Simulation summary

According to Boltzmann equation in PET-MAD, on a structure that the potential relaxed and DFT didn't, AlVO4 (space group C2/m) (temperature: 600) has a mean lattice thermal conductivity at 600 K by the Boltzmann equation in a learned potential of 6.90 W/(m K), a lattice thermal conductivity in its best direction at 600 K by the Boltzmann equation in a learned potential of 9.61 W/(m K), a lattice thermal conductivity in its worst direction at 600 K by the Boltzmann equation in a learned potential of 4.80 W/(m K), a ratio of the best direction's lattice thermal conductivity to the worst's at 600 K by the Boltzmann equation in a learned potential of 2.00, a mean lattice thermal conductivity with one isotope of each element at 600 K by the Boltzmann equation in a learned potential of 6.91 W/(m K) and a mean width of the phonons, as a share of their frequency, at 600 K by the Boltzmann equation in a learned potential of 3.6 %.
According to r²SCAN+D3, for the best-conducting or the mean polarisation, Ba$_2$N$_2$Te (space group C2/m, no. 12) has an energy of the lowest plasmon for the best-conducting or the mean polarisation of 1.87 eV.
At the r²SCAN+rVV10 level, the CuPO$_4$ (110) surface (space group C2/c, no. 15) (remark: may be polar) shows a surface energy of 1.12 J/m2.
According to PBEsol, Pt incorporated on the Cu sublattice (Pt$_{Cu}$) in CoCuAl$_3$ (space group P3m1, no. 156) (1 in 6) has a substitution energy of -1.57 eV.